crystal, space group, system, method, remark, result
zinc-blende Si0.5Ge0.5, F-43m, "Si vacancy paired with a P dopant on a Ge site, an ordered alloy", HSE06, -, (+1/0) donor level above the valence band 0.11 eV; donor ionization energy (+1/0) 0.98 eV; acceptor ionization energy (0/-1) 0.46 eV; (0/-1) acceptor level below the conduction band 0.63 eV; (-1/-2) double acceptor level above the valence band 0.84 eV; (-1/-2) double acceptor level below the conduction band 0.25 eV
ordered Hf0.5Zr0.5O2, Cmmm, In dopant on a Zr site, DD-RSH-CAM, further charges may be stable, (+1/0) donor level above the valence band 0.77 eV; donor ionization energy (+1/0) 5.68 eV; acceptor ionization energy (0/-1) 1.41 eV; (0/-1) acceptor level below the conduction band 5.04 eV
a-Si33.33O66.67, -, "Ag dopant on a Si site, mean over sites", r2SCAN, the same calculation in HSE06 failed its lab check; a learned potential made the glass, acceptor ionization energy (0/-1) 1.62 eV; (-1/-2) double acceptor level above the valence band 4.06 eV
zinc tantalum nitride (Zn2TaN3), Cmc21, Ta on the Zn site, DD-RSH-CAM, -, (+3/+2) triple donor level above the valence band 2.36 eV; (+3/+2) triple donor level below the conduction band 1.69 eV; (+2/+1) double donor level above the valence band 2.40 eV; (+2/+1) double donor level below the conduction band 1.65 eV; (+1/0) donor level above the valence band 3.44 eV; donor ionization energy (+1/0) 0.61 eV
Mg2InPN4, Pmn21, interstitial N, HSE06, -, (+2/+1) double donor level above the valence band 0.40 eV; (+2/+1) double donor level below the conduction band 2.81 eV; (+1/0) donor level above the valence band 1.04 eV; donor ionization energy (+1/0) 2.17 eV; acceptor ionization energy (0/-1) 2.47 eV; (0/-1) acceptor level below the conduction band 0.74 eV
spinel ZnIn2O4, Fd-3m, O vacancy, HSE06, further charges may be stable, (+2/+1) double donor level above the valence band 2.31 eV; (+2/+1) double donor level below the conduction band 0.64 eV; (+1/0) donor level above the valence band 2.57 eV; donor ionization energy (+1/0) 0.38 eV
wurtz-kesterite Ag2CdSnS4, -, interstitial H atom, HSE06, -, (+1/-1) transition level above the valence band 1.42 eV; (+1/-1) transition level below the conduction band 0.16 eV
4H-silicon carbide, -, Si vacancy paired with a Ti dopant on a Si site, r2SCAN, Ti_Si–v_Si(-4) may not be converged; Ti_Si–v_Si can rearrange into a lower defect, (-3/-4) transition level above the valence band 2.70 eV